a film of cubic NdSe(100) on cubic LiZn(100) was studied in r2SCAN+rVV10, where its work of separation W_sep equals 1.24 J/m^2, its shortest distance across the interface equals 2.52 Å and its ΔΦ (NdSe relative to LiZn) equals -0.81 eV.
a film of cubic HoTe(100) on cubic LaS(100) was studied in r2SCAN+rVV10, where its work of separation W_sep equals 1.05 J/m^2, its shortest distance across the interface equals 2.66 Å and its ΔΦ (HoTe relative to LaS) equals 1.46 eV.